{"compound": "full-Heusler Co2MnGa", "method": "r2SCAN", "cell volume per atom [Å³/atom]": 11.4}
{"compound": "Sr0.75La0.25Al4", "space_group": "I4/mmm, #139", "system": "random alloy", "method": "r2SCAN", "mean nearest-neighbour Sr–Al distance [Å]": 3.48, "mean nearest-neighbour La–Al distance [Å]": 3.47}
{"compound": "rhombohedral Mn3Cr3S8", "space_group": "R-3m, #166", "method": "r2SCAN", "enthalpy of formation [eV/atom]": -1.06}
{"compound": "tetragonal Ag2HgGeSe4", "space_group": "I-42m, #121", "method": "r2SCAN+rVV10", "N(EF) [per eV per atom]": 0.003}
{"compound": "orthorhombic BaMgSnAs2", "space_group": "Cmc21, #36", "method": "r2SCAN+rVV10", "enthalpy of formation [eV/atom]": -0.85}
{"compound": "monoclinic Mg8RhGe2", "space_group": "C2/m, #12", "method": "r2SCAN", "Rh 4d electron count per atom (filled states)": 9.0, "centre of gravity of the occupied Rh 4d states with respect to the Fermi energy [eV]": -2.24, "Ge 4s electron count per atom (filled states)": 1.8, "centre of gravity of the occupied Ge 4s states with respect to the Fermi energy [eV]": -8.68, "Ge 4p electron count per atom (filled states)": 4.5, "centre of gravity of the occupied Ge 4p states with respect to the Fermi energy [eV]": -2.79}
{"compound": "monoclinic AsP", "space_group": "P21/m, #11", "method": "r2SCAN+rVV10", "C46 [GPa]": -2.2}
{"compound": "hexagonal Zr6SiAs2", "space_group": "P-62m, #189", "method": "r2SCAN", "N(EF) [per eV per atom]": 0.28}